{"compound": "TiMnPd6", "space_group": "P4/mmm", "method": "r2SCAN", "convex hull distance ΔE_hull [meV/atom]": 0.0, "cohesion energy [eV atom⁻¹]": 4.59, "density of states at the Fermi energy [per eV per atom]": 0.69, "unrenormalized Sommerfeld coefficient γ_0 [mJ/(mol K²)]": 13.04, "density [g/cc]": 10.38}
{"compound": "orthorhombic Cu₂Sr₂O₅", "space_group": "Pbam, orthorhombic", "system": "-2.4% uniaxial deformation along [100]", "method": "PBEsol+DMFT", "electronic heat capacity coefficient [mJ/(mol K²)]": 3.807}
{"compound": "tetragonal CuNi₅P", "space_group": "P4/mmm, tetragonal", "method": "PBEsol+DMFT", "electronic heat capacity coefficient [mJ/(mol K²)]": 17.234}
{"compound": "rhombohedral AlNi₂Sr", "space_group": "R3̄m, rhombohedral", "method": "r2SCAN", "convex hull distance ΔE_hull [meV/atom]": 61, "cohesion energy [eV atom⁻¹]": 4.00, "density of states at the Fermi energy [per eV per atom]": 0.55, "unrenormalized Sommerfeld coefficient γ_0 [mJ/(mol K²)]": 5.20, "density [g/cc]": 4.89}
{"compound": "tetragonal GaAu₂BaGe", "space_group": "P4/nmm, tetragonal", "method": "r2SCAN", "convex hull distance ΔE_hull [meV/atom]": 8, "cohesion energy [eV atom⁻¹]": 3.70, "density of states at the Fermi energy [per eV per atom]": 0.45, "unrenormalized Sommerfeld coefficient γ_0 [mJ/(mol K²)]": 5.30, "density [g/cc]": 9.86, "DFT+SOC formation energy [eV atom⁻¹]": -0.598}
{"compound": "amorphous Ta–Ni–Si (76 at.% Ta, 12 at.% Ni and 12 at.% Si)", "method": "r2SCAN", "remark": "a learned potential made the glass", "DOS at E_F [per eV per atom]": 0.74, "bare electronic specific heat coefficient [×10⁻⁴ k_B/K per atom]": 2.0}
{"compound": "La6SnSb", "space_group": "P4/mmm", "method": "r2SCAN", "convex hull distance ΔE_hull [meV/atom]": 45, "cohesion energy [eV atom⁻¹]": 4.31, "density of states at the Fermi energy [per eV per atom]": 1.28, "unrenormalized Sommerfeld coefficient γ_0 [mJ/(mol K²)]": 24.16, "density [g/cc]": 7.00, "DFT+SOC formation energy [eV atom⁻¹]": -0.637}
{"compound": "Ba2ScAg3Bi4", "space_group": "P-4m2", "method": "r²SCAN+rVV10", "convex hull distance ΔE_hull [meV/atom]": 85, "cohesion energy [eV atom⁻¹]": 3.41, "density of states at the Fermi energy [per eV per atom]": 0.42, "unrenormalized Sommerfeld coefficient γ_0 [mJ/(mol K²)]": 9.9, "density [g/cc]": 8.29, "DFT+SOC formation energy [eV atom⁻¹]": -0.548}
{"compound": "MgNiP", "space_group": "P-62m", "method": "r2SCAN", "convex hull distance ΔE_hull [meV/atom]": 47, "cohesion energy [eV atom⁻¹]": 3.88, "density of states at the Fermi energy [per eV per atom]": 0.47, "unrenormalized Sommerfeld coefficient γ_0 [mJ/(mol K²)]": 3.33, "density [g/cc]": 4.72}
{"compound": "tetragonal silicon diselenide (SiSe2)", "space_group": "I4̄2d, tetragonal", "method": "r2SCAN", "lowest optical phonon frequency at Γ (imaginary shown as negative) [1/cm]": 71.55, "average linear CTE at 300 K [ppm/K]": 10.27, "macroscopic Grüneisen parameter at 300 K": 0.521, "C_p at 300 K [J/(mol K)]": 66.69, "298.15 K entropy [J/(mol K)]": 96.18, "expt.": "SiSe2 (phase not stated): standard entropy 94.2 J/(mol K) (298 K)"}
{"compound": "tetragonal Ni₂ZrSi₂", "space_group": "I4/mmm, tetragonal", "system": "P = 7.5 GPa", "method": "PBEsol", "lowest optical phonon frequency at Γ (imaginary shown as negative) [1/cm]": 186.3, "average linear CTE at 300 K [ppm/K]": 7.034, "macroscopic Grüneisen parameter at 300 K": 1.643, "C_p at 300 K [J/(mol K)]": 109.40, "298.15 K entropy [J/(mol K)]": 117.35}
{"compound": "tetragonal BiTb₂O₂", "space_group": "I4/mmm, tetragonal", "method": "r2SCAN", "remark": "4f levels left out", "convex hull distance ΔE_hull [meV/atom]": 0.0, "density of states at the Fermi energy [per eV per atom]": 0.12, "unrenormalized Sommerfeld coefficient γ_0 [mJ/(mol K²)]": 1.40, "density [g/cc]": 9.12, "DFT+SOC formation energy [eV atom⁻¹]": -2.958}
{"compound": "tetragonal Ag₃Ti₂", "space_group": "I4/mmm, tetragonal", "method": "PBEsol+DMFT", "electronic heat capacity coefficient [mJ/(mol K²)]": 27.710}
{"compound": "monoclinic BaMoO₆Se", "space_group": "P2₁/c, monoclinic", "method": "r2SCAN", "C_V at 50 K [J/(mol K)]": 44.1, "C_V at 100 K [J/(mol K)]": 88.2, "C_V at 200 K [J/(mol K)]": 141.3, "C_V at 298 K [J/(mol K)]": 170.1, "C_V at 600 K [J/(mol K)]": 206.1, "C_V at 1000 K [J/(mol K)]": 216.9}
{"compound": "monoclinic Sn₈Au₂Pt", "space_group": "C2/m, monoclinic", "method": "r2SCAN", "convex hull distance ΔE_hull [meV/atom]": 62, "cohesion energy [eV atom⁻¹]": 3.62, "density of states at the Fermi energy [per eV per atom]": 0.40, "unrenormalized Sommerfeld coefficient γ_0 [mJ/(mol K²)]": 10.3, "density [g/cc]": 9.22, "DFT+SOC formation energy [eV atom⁻¹]": -0.112}
{"compound": "monoclinic Sn₃SeS₃", "space_group": "P2₁/m, monoclinic", "method": "r²SCAN+rVV10", "convex hull distance ΔE_hull [meV/atom]": 84, "cohesion energy [eV atom⁻¹]": 3.62, "density of states at the Fermi energy [per eV per atom]": 0.02, "unrenormalized Sommerfeld coefficient γ_0 [mJ/(mol K²)]": 0.35, "density [g/cc]": 4.83, "DFT+SOC formation energy [eV atom⁻¹]": -0.418}
{"compound": "tetragonal Rh₄Fe₃Si", "space_group": "I4/mmm, tetragonal", "method": "r2SCAN", "convex hull distance ΔE_hull [meV/atom]": 19, "cohesion energy [eV atom⁻¹]": 5.46, "density of states at the Fermi energy [per eV per atom]": 0.48, "unrenormalized Sommerfeld coefficient γ_0 [mJ/(mol K²)]": 9.04, "density [g/cc]": 9.58}
{"compound": "rhombohedral aluminum sulfide (Al2S3)", "space_group": "R3̄c, rhombohedral", "method": "r²SCAN, harmonic, at constant volume", "constant-volume heat capacity at 298 K (r2SCAN, harmonic approximation) [J/(mol K)]": 106.5, "expt.": "Al2S3 (P61): heat capacity 105.1 J/(mol K) (single crystal, 298 K)"}
{"compound": "orthorhombic WTaS₄", "space_group": "Amm2, orthorhombic", "method": "r²SCAN+rVV10", "convex hull distance ΔE_hull [meV/atom]": 16, "cohesion energy [eV atom⁻¹]": 5.89, "density of states at the Fermi energy [per eV per atom]": 0.33, "unrenormalized Sommerfeld coefficient γ_0 [mJ/(mol K²)]": 4.74, "density [g/cc]": 7.21, "DFT+SOC formation energy [eV atom⁻¹]": -1.036}
{"compound": "amorphous B–N (76 at.% B and 24 at.% N, density 2.393 g/cm³)", "method": "r²SCAN+rVV10", "remark": "a learned potential made the glass", "lattice vibrational entropy at 300 K [k_B per atom]": 0.873, "zero-point energy (ZPE) [meV/atom]": 129}
{"compound": "orthorhombic Rh₅Y₂B₄", "space_group": "Fmmm, orthorhombic", "method": "r2SCAN", "convex hull distance ΔE_hull [meV/atom]": 0.0, "cohesion energy [eV atom⁻¹]": 6.26, "density of states at the Fermi energy [per eV per atom]": 0.34, "unrenormalized Sommerfeld coefficient γ_0 [mJ/(mol K²)]": 8.7, "density [g/cc]": 8.23}
{"compound": "Co7Ag", "space_group": "P-6m2", "system": "+2.4% uniaxial strain along [11-20], other dimensions held", "method": "PBEsol+DMFT", "electronic heat capacity coefficient [mJ/(mol K²)]": 191.52}
{"compound": "tetragonal CuNaGe", "space_group": "I4/mmm, tetragonal", "system": "temperature: 300", "method": "PET-OMAD, anharmonic (SCPH), at 300 K, on a structure that the potential relaxed and DFT didn't", "volume at 300 K from SCPH with a machine-learned potential [Å³/atom]": 19.35, "MLP-based SCPH phonon entropy S_ph at 300 K [J/(mol K)]": 111.3}
{"compound": "tetragonal GaRh₂La₅", "space_group": "I4/mcm, tetragonal", "method": "r2SCAN", "convex hull distance ΔE_hull [meV/atom]": 21, "cohesion energy [eV atom⁻¹]": 4.79, "density of states at the Fermi energy [per eV per atom]": 0.94, "unrenormalized Sommerfeld coefficient γ_0 [mJ/(mol K²)]": 17.68, "density [g/cc]": 7.23}
{"compound": "monoclinic Co₂NiSiO₄", "space_group": "Cm, monoclinic", "method": "r²SCAN+U", "vibrational contribution to the entropy at 50 K [J/(mol K)]": 12.0, "vibrational contribution to the entropy at 100 K [J/(mol K)]": 44.0, "vibrational contribution to the entropy at 200 K [J/(mol K)]": 108.8, "vibrational contribution to the entropy at 298 K [J/(mol K)]": 163.2, "vibrational contribution to the entropy at 600 K [J/(mol K)]": 280.0, "vibrational contribution to the entropy at 1000 K [J/(mol K)]": 376.0}
{"compound": "rhombohedral Ag₅Mg₁₂Sr₂", "space_group": "R3̄m, rhombohedral", "method": "r2SCAN", "convex hull distance ΔE_hull [meV/atom]": 48, "cohesion energy [eV atom⁻¹]": 2.15, "density of states at the Fermi energy [per eV per atom]": 0.41, "unrenormalized Sommerfeld coefficient γ_0 [mJ/(mol K²)]": 18.4, "density [g/cc]": 3.82}
{"compound": "cubic PdRuSi", "space_group": "F4̄3m, cubic", "method": "PBEsol", "lowest optical phonon frequency at Γ (imaginary shown as negative) [1/cm]": 223.9, "average linear CTE at 300 K [ppm/K]": 6.741, "macroscopic Grüneisen parameter at 300 K": 1.687, "C_p at 300 K [J/(mol K)]": 68.64, "298.15 K entropy [J/(mol K)]": 81.48}
{"compound": "cubic ZnBa₂TeO₆", "space_group": "Fm3̄m, cubic", "method": "PBEsol", "lowest optical phonon frequency at Γ (imaginary shown as negative) [1/cm]": 99.93, "average linear CTE at 300 K [ppm/K]": 12.82, "macroscopic Grüneisen parameter at 300 K": 1.974, "C_p at 300 K [J/(mol K)]": 211.6, "298.15 K entropy [J/(mol K)]": 244.1}
{"compound": "orthorhombic rubidium monofluorophosphate (Rb2PO3F)", "space_group": "Pnma, orthorhombic", "method": "r2SCAN", "C_V at 50 K [J/(mol K)]": 59.5, "C_V at 100 K [J/(mol K)]": 89.6, "C_V at 200 K [J/(mol K)]": 116.2, "C_V at 298 K [J/(mol K)]": 133.0, "C_V at 600 K [J/(mol K)]": 157.5, "C_V at 1000 K [J/(mol K)]": 167.3}
{"compound": "Ba3PtO6", "space_group": "C2/m", "method": "r2SCAN", "convex hull distance ΔE_hull [meV/atom]": 61, "cohesion energy [eV atom⁻¹]": 4.90, "density of states at the Fermi energy [per eV per atom]": 0.43, "unrenormalized Sommerfeld coefficient γ_0 [mJ/(mol K²)]": 10.1, "density [g/cc]": 6.93, "DFT+SOC formation energy [eV atom⁻¹]": -2.043}
{"compound": "Cs3Au2Br7", "space_group": "I4/mmm", "method": "r²SCAN+rVV10", "convex hull distance ΔE_hull [meV/atom]": 36, "cohesion energy [eV atom⁻¹]": 2.86, "density of states at the Fermi energy [per eV per atom]": 0.13, "unrenormalized Sommerfeld coefficient γ_0 [mJ/(mol K²)]": 3.6, "density [g/cc]": 5.52, "DFT+SOC formation energy [eV atom⁻¹]": -1.157}
{"compound": "cubic InPdNiY", "space_group": "F4̄3m, cubic", "method": "r2SCAN", "convex hull distance ΔE_hull [meV/atom]": 103, "cohesion energy [eV atom⁻¹]": 4.41, "density of states at the Fermi energy [per eV per atom]": 0.55, "unrenormalized Sommerfeld coefficient γ_0 [mJ/(mol K²)]": 5.20, "density [g/cc]": 8.44}